First-principles data

* TaNbMoP3 in P3m1: r2SCAN density of states N(E) averaged over approximately E_F ± 0.2 eV 0.383 states/eV per atom, polycrystalline shear modulus in the Voigt-Reuss-Hill approximation 133.1 GPa, VRH Young's modulus 329.2 GPa, C11 315.5 GPa, C12 110.4 GPa, C13 157.2 GPa
* rhombohedral ordered Zr0.5Ti0.5N in R-3m: SCAN density of states N(E) averaged over approximately E_F ± 0.2 eV 0.392 states/eV per atom, mean Fermi velocity ⟨v_F⟩ 6.841 10⁵ m/s
* rhombohedral TaNbMoC2 in R3m: PBEsol density of states N(E) averaged over approximately E_F ± 0.2 eV 0.511 states/eV per atom, polycrystalline shear modulus in the Voigt-Reuss-Hill approximation 149.6 GPa, VRH Young's modulus 382.9 GPa, C11 502.9 GPa, C12 146.1 GPa, C13 208.3 GPa
* cubic ZrCl2 in Fm-3m: LDA density of states N(E) averaged over approximately E_F ± 0.2 eV 1.585 states/eV per atom, mean Fermi velocity ⟨v_F⟩ 1.717 10⁵ m/s, orientationally averaged unscreened plasma frequency 2.884 eV, direction-averaged resistivity scaling figure of merit (ρ_0λ) 11.38 10⁻¹⁶ Ω m²
* IrO2, sheet, two layers, turned 180°, O over a deeper O: PBEsol density of states N(E) averaged over approximately E_F ± 0.2 eV 0.856 states/eV per atom
* Pd in Fm-3m, +2.25% shear strain between [110] and [001]: r2SCAN density of states N(E) averaged over approximately E_F ± 0.2 eV 2.027 states/eV per atom, mean Fermi velocity ⟨v_F⟩ 2.943 10⁵ m/s, orientationally averaged unscreened plasma frequency 7.339 eV, direction-averaged resistivity scaling figure of merit (ρ_0λ) 4.401 10⁻¹⁶ Ω m², strain energy E_s 1.353 meV/atom, shear stress σ_s 1.401 GPa [expt.: unstrained Pd (Fm-3m): plasma energy 6.5 eV (crystalline, Drude range up to 0.16 eV, damping 0.16 eV, optical)]
* cubic ScCuSn in F-43m: LDA density of states N(E) averaged over approximately E_F ± 0.2 eV 0.180 states/eV per atom, mean Fermi velocity ⟨v_F⟩ 4.008 10⁵ m/s
* hcp Cd in P63/mmc: r2SCAN (remark: doubtful: it relaxed to a cell whose proportions differ from the given one's by over 8%) density of states N(E) averaged over approximately E_F ± 0.2 eV 0.257 states/eV per atom, mean Fermi velocity ⟨v_F⟩ 12.88 10⁵ m/s
* bcc In: revPBE density of states N(E) averaged over approximately E_F ± 0.2 eV 0.476 states/eV per atom, mean Fermi velocity ⟨v_F⟩ 14.55 10⁵ m/s
* hexagonal Ti in P6/mmm, [1-100] axis strained uniaxially by -1%: LDA density of states N(E) averaged over approximately E_F ± 0.2 eV 0.974 states/eV per atom, mean Fermi velocity ⟨v_F⟩ 2.466 10⁵ m/s, strain energy E_s 0.888 meV/atom, uniaxial tensile stress (negative in compression) -1.510 GPa
* hexagonal PtGe in P63mc: optB88-vdW (remark: doubtful) density of states N(E) averaged over approximately E_F ± 0.2 eV 0.339 states/eV per atom, mean Fermi velocity ⟨v_F⟩ 5.779 10⁵ m/s
* ZrRuNb2N4 in P-6m2: rev-vdW-DF2 density of states N(E) averaged over approximately E_F ± 0.2 eV 0.467 states/eV per atom
* trigonal TaVN in P3m1, fixed TaVC cell: r2SCAN density of states N(E) averaged over approximately E_F ± 0.2 eV 0.516 states/eV per atom, mean Fermi velocity ⟨v_F⟩ 4.539 10⁵ m/s, orientationally averaged unscreened plasma frequency 5.160 eV, in-plane Drude plasma frequency 4.990 eV, c-axis unscreened plasma energy 5.484 eV, direction-averaged resistivity scaling figure of merit (ρ_0λ) 9.806 10⁻¹⁶ Ω m²
* ZrVNi4 in C2/m, (100) surface, 15.5 Å film: LDA density of states N(E) averaged over approximately E_F ± 0.2 eV 0.745 states/eV per atom
* body-centered cubic K, [110] axis strained uniaxially by -1%: PBEsol density of states N(E) averaged over approximately E_F ± 0.2 eV 0.741 states/eV per atom, mean Fermi velocity ⟨v_F⟩ 8.332 10⁵ m/s, orientationally averaged unscreened plasma frequency 4.212 eV, direction-averaged resistivity scaling figure of merit (ρ_0λ) 21.93 10⁻¹⁶ Ω m², strain energy E_s -1.107 meV/atom, uniaxial tensile stress (negative in compression) 0.092 GPa [expt.: unstrained K (Im-3m): plasma energy 3.94 eV (from optical plasma edge, core polarisation neglected)]
* AlB2-type ScB2 in P6/mmm, at 1.5 GPa: RPBE density of states N(E) averaged over approximately E_F ± 0.2 eV 0.300 states/eV per atom, mean Fermi velocity ⟨v_F⟩ 6.068 10⁵ m/s